We ran PET-OMat-S (machine-learned potential) on InAlSbAs (Pmm2) and found that its unit cell volume is 118.7 Å³, its number of formula units Z is 1 and its volume per atom is 29.67 Å³.
We ran DFT-r2SCAN on LaCoGe (P4/nmm) (remark: doubtful: it relaxed to a cell whose proportions differ from the given one's by over 8%) and found that its unit cell volume is 126.7 Å³ and its number of atoms in the cell is 6.
We ran DFT-PBEsol on PbMg2As2O8 (R-3) and found that its unit cell volume (hexagonal axes) is 477.1 Å³ and its number of atoms in the cell is 39.
We ran PET-OMAD-S (machine-learned potential) on IrSn (Cmcm) and found that its unit cell volume is 153.3 Å³ and its number of atoms in the cell is 8.
When NbW3Mo6 (P2_1/m) is calculated with DFT-PBEsol, the unit cell volume (Z = 2) is 312.5 Å³ and the volume per atom is 15.62 Å³.
We ran r2SCAN+SOC on WMoPtAl9 (P312) and found that its unit cell volume (12 atoms) is 180.5 Å³ and its volume per atom is 15.04 Å³.
We ran r2SCAN+rVV10 on Y2HfS5 (Pnma) and found that its unit cell volume is 640.6 Å³ and its number of atoms in the cell is 32.
We ran r2SCAN-L on TaS (P-6m2) and found that its unit cell volume (2 atoms) is 30.99 Å³.
We ran revPBE+D3 on Ni2SiO4 spinel (remark: D3 may have made this false) and found that its unit cell volume is 529.2 Å³, its number of atoms in the cell is 56 and its volume per atom is 9.450 Å³.
When zinc-blende InN is calculated with PET-OMat-S (machine-learned potential), the unit cell volume (8 atoms) is 128.8 Å³.
We ran BEEF-vdW on FeNi4Zn3 (P4/mmm) and found that its unit cell volume (8 atoms) is 96.98 Å³ and its volume per atom is 12.12 Å³.
We ran DFT-r2SCAN on Cu2RuO5 (C2/c) and found that its unit cell volume is 343.4 Å³ and its number of atoms in the cell is 32.
When Ba2LaNbO6 (Fm-3m) is calculated with DFT-PBEsol, the unit cell volume (40 atoms) is 644.3 Å³.
We ran r2SCAN+D4 on 1T-TiSe2 (P-3m1) and found that its unit cell volume (3 atoms) is 66.99 Å³ and its volume per atom is 22.33 Å³.
When Ba2AgPd3Zn4 (C222) is calculated with DFT-HSE06, the unit cell volume (20 atoms) is 445.0 Å³ and the volume per atom is 22.25 Å³.
We ran PBE+D3(BJ) on SnGeS2Se2 (P2/m) and found that its unit cell volume is 133.2 Å³ and its number of atoms in the cell is 6.
When kappa-Zr9Re4B is calculated with DFT-r2SCAN, the unit cell volume is 541.5 Å³ and the number of atoms in the cell is 28.
When TiTa (Cmmm) is calculated with DFT-PBEsol, the unit cell volume is 68.23 Å³ and the number of atoms in the cell is 4.
We ran r2SCAN-L on LaPtGe2Sn (I4mm) and found that its unit cell volume is 223.9 Å³ and its number of formula units Z is 2.
When Ta2Al3 (P4/m) is calculated with r2SCAN-L, the unit cell volume (Z = 2) is 161.6 Å³.
We ran DFT-PBE on V2HfMoO8 (Cmmm) and found that its unit cell volume (Z = 2) is 266.4 Å³ and its volume per atom is 11.10 Å³.
When TiTaCr (P4/nmm) is calculated with DFT-r2SCAN, the unit cell volume is 95.64 Å³, the number of atoms in the cell is 6 and the volume per atom is 15.94 Å³.
When B2 LaZn is calculated with DFT-PBE, the unit cell volume is 53.23 Å³ and the number of formula units Z is 1.
We ran r2SCAN+D4 on Bi3S4 (R-3m) and found that its unit cell volume (hexagonal axes, 21 atoms) is 554.0 Å³.
We ran DFT-r2SCAN on Ta6MoW3 (Amm2) and found that its unit cell volume (20 atoms) is 340.0 Å³ and its volume per atom is 17.00 Å³.
When SrHg (Pm-3m) is calculated with DFT-r2SCAN, the unit cell volume (2 atoms) is 62.77 Å³.
We ran DFT-r2SCAN on PbTiSe3 (P-1) and found that its unit cell volume is 259.3 Å³ and its number of formula units Z is 2.
We ran r2SCAN+U+rVV10 on Mn4PBr5 (C2/m) and found that its unit cell volume (Z = 2) is 476.4 Å³.
We ran SevenNet-0 (machine-learned potential) on Ge2AlTaO6 (Pmm2) and found that its unit cell volume is 122.8 Å³ and its number of atoms in the cell is 10.
We ran DFT-PBE on GaAl3O6 (R3) and found that its unit cell volume (hexagonal axes) is 272.3 Å³ and its number of formula units Z is 3.
When HfBeC (P6_3/mmc) is calculated with rev-vdW-DF2, the unit cell volume is 59.82 Å³ and the number of atoms in the cell is 6.
When La4GeSi3 (Cm) is calculated with DFT-r2SCAN, the unit cell volume is 417.4 Å³, the number of formula units Z is 2 and the volume per atom is 26.09 Å³.